Calculated properties

| Formula | Space group | System | Method | Remark | Result |
|---|---|---|---|---|---|
| Sc₃Bi₂Te | No. 12 | - | r2SCAN+rVV10, with independent particles | - | film's extinction coefficient k at 193 nm 1.97; film's refractive index n at 193 nm 1.56 |
| SmCoB₅O₁₀ | No. 14 | - | r2SCAN+U | - | field gradient Vzz (Co) 7.71 ×10²¹ V/m²; field gradient's asymmetry (Co) 0.79; quadrupole coupling size (Co) 78.3 MHz; highest NQR line (Co) 15.7 MHz |
| KCuCl₂ | No. 122 | +0.75% biaxial strain parallel to (001) | r²SCAN | - | energy relative to the unstrained cell 0.463 meV/atom; mean in-plane stress, positive in tension 0.412 GPa |
| Ba2RhIrGe2 | P-4m2 | - | r2SCAN+rVV10 | - | log moment slope with log volume -1.82; hydrostatic bulk modulus 24.8 GPa |
| Sr₃LaV₃O₁₂ | No. 8 | - | r²SCAN | - | computed band gap 3.8 eV |
| ZnGa₂Se₂ | No. 166 | - | GGA-PBEsol | - | elastic constant C13 8.71 GPa; elastic constant C33 19.38 GPa; elastic constant C44 3.46 GPa; Poisson's ratio (Hill average) 0.290 |
| Y2CuSi | Amm2 | - | r2SCAN+rVV10 | - | energy of formation -0.6 eV/atom |
| Li2ScIO6 | R3 | - | r2SCAN shifted to the HSE06 gap | - | onset of direct absorption at 1 per μm 4.98 eV; computed onset above band gap 0.31 eV; onset of direct absorption at 10 per μm 5.40 eV; direct absorption at 589 nm 0.00 per μm; efficiency of an ideal solar cell 0.5 μm thick by direct absorption 0.0 % |
| LaSb₅O₁₂ | No. 166 | holes | r2SCAN + spin-orbit coupling | - | highest power factor over relaxation time (300 K) 20 ×10¹⁰ W/(m K² s); highest power factor over relaxation time (600 K) 32 ×10¹⁰ W/(m K² s); highest power factor over relaxation time (900 K) 36 ×10¹⁰ W/(m K² s) |
| Ti₂FeIrSb₂ | No. 160 | 193Ir Mössbauer spectrum | r²SCAN | - | isomer shift against Ir metal (Ir) 0.59 mm/s |
| TaMo3Ge4Si4 | Pm | Al substituting for Si (next to 3 Ge, 3 Mo, 2 Si and 2 Ta), 1 in 8 | HISS | - | density of states within about 0.4 eV of the Fermi level 0.189 states/eV per atom |
| NiFe2(PO4)2 | P21/c | - | r2SCAN+U shifted to the HSE06 gap | - | refractive index at 589 nm (at 42° from a) 1.73; refractive index at 589 nm (at 42° from c) 1.78; refractive index at 589 nm (along b) 1.79 |
| KLaSiTe₄ | No. 4 | - | r2SCAN+rVV10 shifted to the HSE06 gap | - | computed onset above band gap 0.20 eV; onset of direct absorption at 10 per μm 2.73 eV; direct absorption at 589 nm 0.44 per μm; efficiency of an ideal solar cell 0.5 μm thick by direct absorption 18.4 % |
| RbNp(PO4)2 | C2/m | - | r²SCAN | - | energy above hull 25 meV/atom; cohesive energy 5.56 eV/atom; density 4.16 g/cm³; formation energy with spin-orbit coupling -2.693 eV/atom |
| iridium (0001) | No. 166 | t_film = 13.3 Å | SG4 | - | density of states within about 0.2 eV of the Fermi level 1.236 states/eV per atom |
| CsLuTe₂ | No. 194 | - | r²SCAN | - | energy of formation -1.6 eV/atom |
| amorphous 72ZnO–28HfO₂ (mol%) | - | - | r2SCAN with HSE06's shift | a learned potential made the glass | refractive index at 633 nm 2.024 |
| NdCuGa3 | I4mm | - | r²SCAN | - | colour CIELAB (L*) 82; colour CIELAB (a*) 0.00; colour CIELAB (b*) 2; colour CIELAB (C*) 2 |
| MgHfPtZn | No. 216 | -1.5% biaxial strain parallel to (001) | rSCAN | - | density of states within about 0.2 eV of the Fermi level 0.420 states/eV per atom; mean Fermi velocity 4.500 10⁵ m/s |
| PbLuAuS₃ | No. 63 | - | r²SCAN | - | field gradient Vzz (Pb) 27.9 ×10²¹ V/m²; field gradient's asymmetry (Pb) 0.33; field gradient Vzz (Lu) 10.6 ×10²¹ V/m²; field gradient's asymmetry (Lu) 0.03; quadrupole coupling size (Lu) 895 MHz; highest NQR line (Lu) 192 MHz |
| V₄Ga₂CN | No. 164 | - | r²SCAN | - | reflectance (450 nm) 49 %; reflectance (550 nm) 53 %; reflectance (633 nm) 49 %; reflectance (650 nm) 49 % |
| BaMn(SeO₄)₂ | No. 148 | at T = 600 K | r2SCAN+U | - | lattice thermal conductivity (a) 1.2 W/(m K); lattice thermal conductivity (b) 1.2 W/(m K); lattice thermal conductivity (c) 0.98 W/(m K) |
| Ibam V6Si5(110) on I41/a HfGeO4(103) | - | - | r2SCAN+rVV10 | - | shortest distance across 1.71 Å; interface dipole -0.641 eV |
| cobalt manganite | No. 1 | - | r2SCAN+U | - | nearest neighbours (Co–O) 1.91 Å; nearest neighbours (Mn–O) 1.91 Å |